Computed values

[perturbation theory (r2SCAN)] KSnGeH (P3m1, No. 156), temperature: 300, bands: hse06, carriers: electrons, doping: 19: AMSET input high-frequency relative permittivity = 10.0
[perturbation theory (r2SCAN)] MgHgO2 (R-3m), temperature: 300, bands: hse06, carriers: holes, doping: 19: AMSET input high-frequency relative permittivity = 4.8
[perturbation theory (r2SCAN)] Cu2MgSiS4 (Pmn21, No. 31): AMSET input high-frequency relative permittivity = 6.0
[perturbation theory (r2SCAN)] Li6MgO4 (P42/nmc, No. 137), temperature: 300, bands: hse06, carriers: holes, doping: 19: AMSET input high-frequency relative permittivity = 2.8